crystal, space group, method, result
barium zirconium osmium oxide Ba4ZrOs3O12, #166, DFT-r2SCAN, O 2p electron count per atom (filled states) 5.0; occupied O 2p band center relative to the valence band maximum -4.65 eV
neodymium manganese bromide Nd7MnBr12, #148, r²SCAN+rVV10, Nd 5d electron count per atom (filled states) 2.0; occupied Nd 5d band center relative to the valence band maximum -2.88 eV; Mn 3d electron count per atom (filled states) 5.5; occupied Mn 3d band center relative to the valence band maximum -2.67 eV; Br 4p electron count per atom (filled states) 5.4; occupied Br 4p band center relative to the valence band maximum -5.03 eV
yttrium silver oxide YAgO2, #194, DFT-r2SCAN, Ag 4d electron count per atom (filled states) 9.7; occupied Ag 4d band center relative to the valence band maximum -2.49 eV; Y 4d electron count per atom (filled states) 1.2; occupied Y 4d band center relative to the valence band maximum -2.80 eV; O 2p electron count per atom (filled states) 5.0; occupied O 2p band center relative to the valence band maximum -2.40 eV
potassium rhodium oxide K3RhO3, #2, DFT-r2SCAN, K 3p electron count per atom (filled states) 5.9; occupied K 3p band center relative to the valence band maximum -14.17 eV; Rh 4d electron count per atom (filled states) 7.4; occupied Rh 4d band center relative to the valence band maximum -2.93 eV; O 2p electron count per atom (filled states) 5.0; occupied O 2p band center relative to the valence band maximum -3.68 eV
shandite Rh3Sn2S2, #166, DFT-r2SCAN, Rh 4d electron count per atom (filled states) 8.2; normalized first moment of the occupied Rh 4d projected density of states about E_F -3.13 eV; Sn 5s electron count per atom (filled states) 1.5; normalized first moment of the occupied Sn 5s projected density of states about E_F -7.78 eV; Sn 5p electron count per atom (filled states) 2.3; normalized first moment of the occupied Sn 5p projected density of states about E_F -4.01 eV
La2CdIn, Fm-3m, DFT-r2SCAN, La 5d electron count per atom (filled states) 2.3; normalized first moment of the occupied La 5d projected density of states about E_F -1.58 eV; La 4f electron count per atom (filled states) 0.1; normalized first moment of the occupied La 4f projected density of states about E_F -0.92 eV; Cd 4d electron count per atom (filled states) 9.9; normalized first moment of the occupied Cd 4d projected density of states about E_F -9.03 eV
lanthanum silver antimonide LaAgSb, #194, r²SCAN+rVV10, La 5d electron count per atom (filled states) 2.2; normalized first moment of the occupied La 5d projected density of states about E_F -2.67 eV; La 4f electron count per atom (filled states) 0.2; normalized first moment of the occupied La 4f projected density of states about E_F -2.31 eV; Ag 4d electron count per atom (filled states) 9.7; normalized first moment of the occupied Ag 4d projected density of states about E_F -5.53 eV
RhIrAsO6, #163, DFT-r2SCAN, As 4p electron count per atom (filled states) 1.1; normalized first moment of the occupied As 4p projected density of states about E_F -7.49 eV; O 2p electron count per atom (filled states) 4.9; normalized first moment of the occupied O 2p projected density of states about E_F -4.96 eV